1. CuNi3 (P4/mmm): HSE06 computed band gap 0.0 eV
2. S8SnVW2 (Imm2), -2.25% equibiaxial strain in (010), other strain components zero: HSE12s computed band gap 0.0 eV